Calculated properties

Formula & Space group & Method & Result \\
\hline
Zr3HfTi2Ge2Si & Amm2 & rMS-RPBEl & unit cell volume 334.2 Å³; number of formula units Z 2 \\
PtCo$_2$PdNi$_4$ & No. 115 & EAM (force field) & volume of the conventional unit cell (Z = 1) 94.74 Å³; volume per atom 11.84 Å³ \\
C40 chromium disilicide & - & MACE-MPA-0 (machine-learned potential) & unit cell volume 107.1 Å³; number of formula units Z 3; volume per atom 11.90 Å³ \\
Hf$_3$ZrBi$_2$P$_2$ & No. 156 & r2SCAN+SOC & cell volume 171.1 Å³; number of atoms in the cell 8 \\
La$_5$PtGa$_2$ & No. 55 & DFT-r2SCAN & cell volume V 481.3 Å³; number of formula units Z 2 \\
MgZr$_2$In$_5$ & No. 139 & DFT-r2SCAN & cell volume V 349.8 Å³; number of atoms in the cell 16 \\
Ca$_5$Pt & No. 62 & DFT-r2SCAN & cell volume V (24 atoms) 839.0 Å³; volume per atom 34.96 Å³ \\
Al$_5$P$_2$Sb$_3$ & No. 44 & MACE-MPA-0 (machine-learned potential) & unit-cell volume 513.9 Å³; number of formula units Z 2 \\
TbW2Si2C & P4/mmm & DFT-PBEsol & unit-cell volume (6 atoms) 92.22 Å³ \\
Hf3Si3N8 & C2 & DFT-PBEsol & conventional cell volume 322.5 Å³; number of formula units Z 2 \\
ScZrRuIr & No. 216 & DFT-PBEsol & cell volume (Z = 4) 265.4 Å³ \\
W$_2$TiVO$_8$ & No. 8 & DFT-r2SCAN & conventional cell volume 269.5 Å³; number of formula units Z 2; volume per atom 11.23 Å³ \\
CaIn2TiO6 & R3 & MS-PBEl & unit cell volume (hexagonal axes, Z = 3) 385.7 Å³; volume per atom 12.86 Å³ \\
SnSi3 & P-4m2 & GFN1-xTB (tight binding) & unit cell volume 96.45 Å³; number of atoms in the cell 4; volume per atom 24.11 Å³ \\
Rb$_2$LiInF$_6$ & No. 225 & PET-OMAD-S (machine-learned potential) & conventional cell volume 590.8 Å³; number of atoms in the cell 40 \\
Rh2Ir & Immm & vdW-DF-cx & volume of the unit cell (6 atoms) 82.82 Å³; volume per atom 13.80 Å³ \\
cubic barium metastannate & No. 221 & rigid-ion Morse (force field) & cell volume V (5 atoms) 70.20 Å³; volume per atom 14.04 Å³ \\
In3As2Sb & Cm & PBE+D4 & conventional cell volume (Z = 4) 740.7 Å³ \\
ZrWN2 & R-3m & DFT-PBE & volume of the conventional unit cell (hexagonal axes) 132.9 Å³; number of atoms in the cell 12; volume per atom 11.07 Å³ \\
TlCu$_2$S$_2$ & No. 139 & DFT-r2SCAN & cell volume V 192.4 Å³; number of atoms in the cell 10 \\
Hf$_2$NbSe$_6$ & No. 148 & vdW-DF-cx & unit cell volume (hexagonal axes, 27 atoms) 620.3 Å³; volume per atom 22.97 Å³ \\
VMoB$_3$ & No. 63 & DFT-r2SCAN & cell volume V (Z = 4) 176.2 Å³ \\
In2GaSbAs2 & Imm2 & DFT-PBEsol & conventional cell volume 338.7 Å³; number of atoms in the cell 12; volume per atom 28.23 Å³ \\
calcium metastannate & No. 148 & DFT-r2SCAN & conventional cell volume (hexagonal axes) 404.1 Å³; number of atoms in the cell 30 \\